Calculated properties

InGa2AlAs4 (Pmm2, No. 25), +1.6% biaxial strain in the (001) plane by PET-OMAD-S (machine-learned potential) -> energy relative to the unstrained cell 3.240 meV/atom, mean in-plane stress, positive in tension 1.339 GPa
Ti2AuGa2 (P4/mbm, No. 127) by DFT (r2SCAN) -> bulk modulus 135 GPa
NiPtO4 (Cmmm, No. 65) by r²SCAN+U -> bulk modulus 182 GPa
Cs2TlCl5 (Pnma, No. 62) by r²SCAN+rVV10 -> electron mass (along b) 0.54 m_e, electron mass (along a) 0.86 m_e, electron mass (along c) 4.9 m_e
MgCrSe2 (P4/mmm) by DFT (r2SCAN) -> volume 20 Å³ per atom
V3AlB4 (Pmmm, No. 47) by DFT (r2SCAN) -> absorption of a small sphere in water (400 to 700 nm) 12 μm²/μm³, absorption of a small sphere in water (700 to 1350 nm) 5.3 μm²/μm³
CoSb2-type iridium pernitride by SevenNet-l3i5 (machine-learned potential) -> lowest optical phonon at the zone centre (negative if imaginary) 116.3 cm⁻¹
AuScSnSe3 (Pnma, No. 62) by r²SCAN+rVV10 -> mean Bader basin volume (Au) 24.3 Å³, mean Bader basin volume (Sc) 11.5 Å³, mean Bader basin volume (Sn) 23.9 Å³, mean Bader basin volume (Se) 29.3 Å³
Cu2Al2Se3Te (C2, No. 5), Ag substituting for Cu, 12.5% Ag by GW (G0W0 from PBEsol) -> computed widest gap near the Fermi level 1.726 eV, computed gap between filled and empty levels 1.726 eV
(001) BiGaAl2O6 surface (C2/c, No. 15), O termination above O and Al, from the bulk band edges by DFT (r2SCAN) -> surface ionization energy 6.6 eV
Ti5Te4 (I4/m), no spin by r²SCAN+rVV10 -> shear modulus 37.3 GPa, Young's modulus 96 GPa
Ti3MnPt12 (Im-3m), on the lattice of MnCr3Pt12 by DFT-PBEsol -> density of states within about 0.4 eV of the Fermi level 0.484 states/eV per atom, spin polarisation near the Fermi level 13.19 %, shear modulus (Hill average) 128.7 GPa, Young's modulus (Hill average) 336.4 GPa, elastic constant C11 411.0 GPa, elastic constant C12 231.4 GPa
K3OI (Pm-3m, No. 221), Tm substituting for K by r²SCAN+rVV10 with HSE06 band edges (remark: further charges may be stable) -> zero phonon line (hole capture at charge +1) 1.55 eV, relaxation energy (hole capture at charge +1) 1.11 eV, mean phonon energy (hole capture at charge +1) 18 meV, lower bound on the Huang Rhys factor (hole capture at charge +1) 60.4, classical barrier to nonradiative capture (hole capture at charge +1) 0.04 eV
SrZn4Si3 (P4/mmm, No. 123) by optB88-vdW -> formation energy -0.2 eV per atom
Sr8GaAl2 (C2/m, No. 12) by DFT (r2SCAN) -> formation energy -0.2 eV per atom
Pt2PbSb (Pmmn, No. 59) by DFT (r2SCAN) -> magnetic moment 0.0 μB per atom
TiNi14Al (P4/mmm, No. 123) by DFT (r2SCAN) -> plasma frequency 3.37 eV, rms Fermi velocity 2.13 ×10⁵ m/s, resistivity times mean free path 13.1 ×10⁻¹⁶ Ω m², lowest plasma frequency 2.79 eV, highest plasma frequency 3.63 eV, resistivity times mean free path along best axis 12.1 ×10⁻¹⁶ Ω m²
BeHg3Te3S (R3m, No. 160) by DFT-PBEsol -> formation energy -0.2 eV per atom
CaNb3O6 (Immm, No. 71) by hybrid DFT (HSE06) -> volume 12 Å³ per atom
Mn13Al4Sb2Si2O28 (C2/m, No. 12) by r²SCAN+U and HSE06 -> strongest infrared line 821 cm-1, strongest infrared line's intensity 1833 km/mol, total infrared intensity 31024 km/mol, highest polar longitudinal frequency 971 cm-1
Rh6PtSn (C2/m) by DFT (r2SCAN) -> states at the Fermi level 1.39 per eV per atom
Sr4BiPI2 (P2/m, No. 10) by r²SCAN+SOC -> valence spin splitting 0.00 meV, valence spin splitting coefficient α 0.00 eV Å, conduction spin splitting 0.00 meV, conduction spin splitting coefficient α 0.00 eV Å
Tl3AsO4 (P63) by DFT (r2SCAN) (remark: signs depend on the cell's orientation) -> second-harmonic coefficient (d33) -9.95 pm/V, second-harmonic coefficient (d31) 2.04 pm/V
Be2SSe (P-4m2, No. 115), -1.6% uniaxial strain along [110] by HSE06+BSE -> refractive index at 589 nm with excitons 2.558
Sc3HfP4 (Cmmm, No. 65) by DFT (r2SCAN) -> resistivity times mean free path along worst axis 21.7 ×10⁻¹⁶ Ω m²
SrAl, (10-10) thin film, about 12 Å thick, with Zn for the outermost Al by HISS+SOC -> work function 2.7 eV
Li4Fe3AlO8 (P-4m2, No. 115) by r²SCAN+U -> bulk modulus 145 GPa
AlPS4 (P-42c), Be on Al's site by r²SCAN+rVV10 with HSE06 band edges (remark: further charges may be stable) -> transition level above valence band (0/-1) 1.13 eV, transition level below conduction band (0/-1) 2.60 eV
Nb2Fe (I4/mcm, No. 140) by HISS -> density of states within about 0.2 eV of the Fermi level 0.621 states/eV per atom
Ir3Au (I4/mmm, No. 139) by MACE-MPA-0 (machine-learned potential) -> shear modulus (Hill average) 121.0 GPa, Young's modulus (Hill average) 320.2 GPa, elastic constant C11 420.5 GPa, elastic constant C12 237.6 GPa, elastic constant C13 242.2 GPa, elastic constant C33 432.8 GPa
Ca3Pt2 (P4/mbm, No. 127) by DFT-PBEsol -> computed band gap 0.0 eV
NaTc12Br25 (P-1, No. 2), H interstitial by the study of a defect (r²SCAN+rVV10, against HSE06's band edges) -> defect's formation energy in mid-gap, under the growth that favours it 0.82 eV